DFT results

compound & symmetry & functional & elastic constant (C11) [GPa] & elastic constant (C12) [GPa] & elastic constant (C13) [GPa] & elastic constant (C22) [GPa] & elastic constant (C23) [GPa] & elastic constant (C33) [GPa] \\
\hline
Sc$_3$CuSe & Cmcm, No. 63 & r2SCAN & 121 & 63.1 & 48.5 & 93.2 & 67.3 & 129 \\